PBE predicts that trigonal Co2AlSi2 (space group P-3m1) has a volume of the conventional unit cell (Z = 1) of 62.31 Å³.

r2SCAN predicts that tetragonal Cu2BeSiTe4 (space group I-42m) has a volume of the conventional unit cell (16 atoms) of 401.3 Å³.

PBEsol gives VTa2CN2 (space group P3m1) a volume of the conventional unit cell of 60.99 Å³ and a number of formula units Z of 1.

GFN1-xTB (tight binding) predicts that trigonal In2GaN3 (space group P-3m1) has a volume of the conventional unit cell (6 atoms) of 78.38 Å³ and a volume per atom of 13.06 Å³.

r²SCAN+D4 predicts that trigonal SrZnO2 (space group P3_121) has a volume of the conventional unit cell (Z = 3) of 180.7 Å³.

r2SCAN predicts that tetragonal Na4SnO4 (space group P-42_1c) has a volume of the conventional unit cell of 247.0 Å³ and a number of formula units Z of 2.

SevenNet-l3i5 (machine-learned potential) predicts that Ag2F3 (space group R-3c) (remark: doubtful: it relaxed to a cell whose proportions differ from the given one's by over 8%) has a volume of the conventional unit cell (hexagonal axes) of 485.3 Å³ and a number of formula units Z of 6.

r2SCAN predicts that orthorhombic Cd2Zn2S3Se (space group Cmm2) has a volume of the conventional unit cell of 369.8 Å³ and a number of atoms in the cell of 16.

LAK predicts that blythite (Mn5Si3O12) has a volume of the conventional unit cell of 1685 Å³ and a number of formula units Z of 8.

PET-OMat-S (machine-learned potential) gives hexagonal AuAg (space group P-6m2) a volume of the conventional unit cell of 35.74 Å³ and a number of atoms in the cell of 2.

PBE predicts that SnSiGe2 (space group P-4m2) has a volume of the conventional unit cell (4 atoms) of 102.6 Å³ and a volume per atom of 25.65 Å³.

PBE predicts that CuPt-ordered Ga2PAs has a volume of the conventional unit cell (hexagonal axes) of 267.0 Å³ and a number of formula units Z of 3.